## Ti5Se4 (space group I4/m), point defect Nb_Ti (7-fold site), 1 in 15
HSEsol results
average DOS within approximately ±0.4 eV of the Fermi level: 0.512 states/eV per atom

## BiAlSe (space group P21/m)
r²SCAN+rVV10 results
rms vibrational amplitude of Se in the a direction at 298 K: 0.128 Å
rms displacement u_rms of Se along [010] at T = 298 K: 0.110 Å
u_rms,∥c(Se, 298 K): 0.156 Å

## CaY2Mg (space group P4/mmm)
DFT-r2SCAN results
main component Vzz of the EFG tensor at Mg: 0.67 ×10²¹ V/m²
quadrupole asymmetry parameter for magnesium: 0.00
absolute value of eQV_zz/h at the magnesium nucleus: 3.24 MHz
highest Mg NQR frequency: 0.971 MHz

## SrTe3O8 (space group C2/c)
DFT-r2SCAN results
electron density-of-states effective mass: 0.68 mₑ
effective conduction band density of states (300 K): 1.4e+19 cm⁻³
energy separation to the next conduction band: 0.10 eV
effective mass of holes: 1.6 mₑ
m*_DOS,h: 4.4 mₑ
effective density of states in the valence band at 300 K: 2.3e+20 cm⁻³

## Rb2Ti(IO3)6 (space group R-3), at 600 K
DFT-r2SCAN results
median phonon MFP for thermal transport: 5.5 nm
median group velocity of heat-carrying phonons: 1.9 km s⁻¹
median relaxation time of heat-carrying phonons: 2.8 ps

## Cs2RbHg2F7 (space group I4/mmm)
DFT-r2SCAN results
first-neighbor distance r(Hg–F): 2.25 Å
first-neighbor distance r(Cs–F): 2.94 Å
first-neighbor distance r(Rb–F): 3.14 Å

## IrTa3O9 (space group P63)
r²SCANh results
remark: without LO-TO splitting
highest optical phonon frequency at Γ: 913 cm⁻¹

## Au4GaSn5 (space group Immm)
DFT-r2SCAN results
remark: metallic, and in good metals electrons carry most of the heat
K/μ: 4.84
longitudinal speed of sound: 2.97 km s⁻¹
shear wave velocity: 1.20 km s⁻¹
mean sound speed: 1.35 km s⁻¹
Debye characteristic temperature: 138 K
minimum lattice contribution to the thermal conductivity: 0.35 W/(m·K)